First-principles data

Ca2 Ga7 Ge1 in P4̄m2 was studied in DFT (r2SCAN), where its conventional cell volume equals 201.6 Å³, its number of atoms in the cell equals 10 and its volume per atom equals 20.16 Å³.
Ta4 Ti1 W1 in C2/m was studied in DFT (r2SCAN), where its conventional cell volume equals 209.5 Å³, its number of atoms in the cell equals 12 and its volume per atom equals 17.46 Å³.
Cl4 Fe1 Na1 in P2₁2₁2₁ was studied in r2SCAN+U+rVV10, where its conventional cell volume (Z = 4) equals 601.0 Å³.
Al1 Ru1 Ta1 V1 in F4̄3m was studied in DFT (PBEsol), where its conventional cell volume (Z = 4) equals 235.4 Å³.
C1 Nb2 in Pnnm was studied in MS1, where its conventional cell volume equals 83.35 Å³ and its number of atoms in the cell equals 6.
Within B3LYP, C12 Cd11 N24 Pd1 in C2/m is found to have a conventional cell volume of 1310 Å³ and a number of atoms in the cell of 96.
Pt5IrGe2Si in Amm2 was studied in DFT (PBEsol), where its conventional cell volume (18 atoms) equals 270.3 Å³ and its volume per atom equals 15.02 Å³.
Within DFT (r2SCAN), tetragonal PbTiO₃ in P4mm is found to have a conventional cell volume of 65.17 Å³ and a number of atoms in the cell of 5.
rutile TaO₂ in P4₂/mnm was studied in DFT (r2SCAN), where its conventional cell volume (Z = 2) equals 70.28 Å³ and its volume per atom equals 11.71 Å³.
Within DFT (r2SCAN), Ta3NbW4 in I4mm is found to have a conventional cell volume of 270.1 Å³ and a number of atoms in the cell of 16.
AgCu7 in Fm-3m was studied in DFT (r2SCAN), where its conventional cell volume (32 atoms) equals 391.6 Å³ and its volume per atom equals 12.24 Å³.
Ge1 Si1 in Pmma was studied in PET-OMAD-S (machine-learned potential), where its conventional cell volume equals 84.95 Å³ and its number of formula units Z equals 2.